First-principles data

monoclinic Ba$_{2}$InGa$_{2}$Sb$_{4}$ (C2/m)
functional: r2SCAN+rVV10
G: 21.3 GPa
elastic modulus: 53.8 GPa
Poisson's ratio σ: 0.26
D$_{calc}$: 6.12 g/cc
K: 36.3 GPa
universal elastic anisotropy (A$_{U}$): 0.88

tetragonal HoCuAsO (P4/nmm)
functional: r2SCAN
G: 36 GPa
elastic modulus: 94 GPa

monoclinic Cu$_{2}$HfTeSe$_{2}$ (C2/m)
functional: r2SCAN
G: 23.0 GPa
elastic modulus: 58.8 GPa
Poisson's ratio σ: 0.28
D$_{calc}$: 7.07 g/cc
K: 40.4 GPa
universal elastic anisotropy (A$_{U}$): 0.69

monoclinic NaSbP$_{2}$S$_{6}$ (P2$_{1}$)
functional: r2SCAN
G: 9.7 GPa
elastic modulus: 24.4 GPa
Poisson's ratio σ: 0.25
D$_{calc}$: 2.79 g/cc
K: 16.4 GPa
universal elastic anisotropy (A$_{U}$): 0.66

tetragonal YFeCuSi$_{2}$ (I$\bar{4}$m2)
functional: r2SCAN
G: 80.3 GPa
elastic modulus: 198 GPa
Poisson's ratio σ: 0.23
D$_{calc}$: 5.64 g/cc
K: 123 GPa
universal elastic anisotropy (A$_{U}$): 0.13

monoclinic NaSbI$_{4}$ (C2/m)
functional: r2SCAN+rVV10
G: 7 GPa
elastic modulus: 18 GPa

rhombohedral Sr$_{2}$Pd$_{3}$Ag (R$\bar{3}$m)
functional: r2SCAN
G: 31.7 GPa
elastic modulus: 84.0 GPa
Poisson's ratio σ: 0.33
D$_{calc}$: 7.95 g/cc
K: 80.7 GPa
universal elastic anisotropy (A$_{U}$): 0.37

tetragonal Mn$_{5}$ZnGa$_{4}$ (P4/mmm)
functional: r2SCAN
G: 57 GPa
elastic modulus: 143 GPa